According to PBEsol+DMFT, TiTaO4 (P2/c) has an electronic heat capacity coefficient γ of 43.266 mJ/(mol K²).
At the r2SCAN+rVV10 level, Rb2Mn3S4 (Ibam) shows a vibrational entropy (50 K) of 42.3 J/(mol K), a vibrational entropy (100 K) of 114.3 J/(mol K), a vibrational entropy (200 K) of 229.5 J/(mol K), a vibrational entropy (298 K) of 309.6 J/(mol K), a vibrational entropy (600 K) of 460.8 J/(mol K) and a vibrational entropy (1000 K) of 574.2 J/(mol K).
According to a learned potential, harmonic, at constant volume, on a structure that the potential relaxed and DFT didn't, SiO2 (C2/c) has a harmonic heat capacity at 298 K by a learned potential of 43.5 J/(mol K). Measurements on SiO2 (tridymite) find a heat capacity of 44.4 J/(mol K) (298 K).
According to DFT (r2SCAN), MgGa5 (P-62m) has an energy above hull of 148 meV/atom, a cohesive energy of 2.58 eV/atom, a states at Fermi level of 0.37 per eV per atom, an unenhanced Sommerfeld coefficient of 5.28 mJ/(mol K²) and a density of 5.67 g/cm³.
According to PBEsol+DMFT, Rh2AgGa2 (P4/mbm) has an electronic heat capacity coefficient γ of 5.130 mJ/(mol K²).
At the PBEsol+DMFT level, cubic Laves phase TaCo2 shows an electronic heat capacity coefficient γ of 19.440 mJ/(mol K²).
At the DFT (r2SCAN) level, Ca2LaIr9 (R-3m) shows an energy above hull of 43 meV/atom, a cohesive energy of 6.44 eV/atom, a states at Fermi level of 0.94 per eV per atom, an unenhanced Sommerfeld coefficient of 26.5 mJ/(mol K²), a density of 15.11 g/cm³ and a formation energy with spin-orbit coupling of -0.442 eV/atom.
At the DFT (r2SCAN) level, Hf2NbNi (P4/mmm) shows an energy above hull of 97 meV/atom, a cohesive energy of 6.11 eV/atom, a states at Fermi level of 0.90 per eV per atom, an unenhanced Sommerfeld coefficient of 8.52 mJ/(mol K²), a density of 11.78 g/cm³ and a formation energy with spin-orbit coupling of -0.159 eV/atom.
According to PBEsol+DMFT, NbMoO5 (Pmma) (constrained to the IrMoO5 lattice) has an electronic heat capacity coefficient γ of 7.098 mJ/(mol K²).
At the r2SCAN+rVV10 level, Ba3GeS5 (I4/mcm) shows an isochoric heat capacity (50 K) of 86.4 J/(mol K), an isochoric heat capacity (100 K) of 149.4 J/(mol K), an isochoric heat capacity (200 K) of 194.4 J/(mol K), an isochoric heat capacity (298 K) of 208.8 J/(mol K), an isochoric heat capacity (600 K) of 220.5 J/(mol K) and an isochoric heat capacity (1000 K) of 223.2 J/(mol K).
At the PBEsol+DMFT level, TiW4Si3C8 (P3m1) shows an electronic heat capacity coefficient γ of 16.94 mJ/(mol K²).
At the DFT (r2SCAN) level, HoTl3 (Pm-3m) (remark: 4f levels left out) shows an energy above hull of 0.0 meV/atom, a states at Fermi level of 0.47 per eV per atom, an unenhanced Sommerfeld coefficient of 4.40 mJ/(mol K²), a density of 12.37 g/cm³ and a formation energy with spin-orbit coupling of -0.309 eV/atom.